monoclinic Ti₂CuGe₂ (C2/m, monoclinic) by r2SCAN => interband imaginary permittivity ε″ at 0.5 eV 43, interband imaginary permittivity ε″ at 0.75 eV 34, interband imaginary permittivity ε″ at 1 eV 36, interband imaginary permittivity ε″ at 1.25 eV 25, interband imaginary permittivity ε″ at 1.5 eV 23, interband imaginary permittivity ε″ at 2 eV 18
rhombohedral Ga₂AlSn (R3̄m, rhombohedral) by r2SCAN => interband imaginary permittivity ε″ at 3 eV 11, interband imaginary permittivity ε″ at 5 eV 2.4
monoclinic MgIn₃Ga₄ (C2/m, monoclinic) by r2SCAN => interband imaginary permittivity ε″ at 0.5 eV 161, interband imaginary permittivity ε″ at 0.75 eV 112, interband imaginary permittivity ε″ at 1 eV 85, interband imaginary permittivity ε″ at 1.25 eV 55, interband imaginary permittivity ε″ at 1.5 eV 39, interband imaginary permittivity ε″ at 2 eV 25
tetragonal Y₄Co₃Ga₁₆ (P4/mmm, tetragonal) by r2SCAN => interband imaginary permittivity ε″ at 3 eV 24, interband imaginary permittivity ε″ at 5 eV 8.2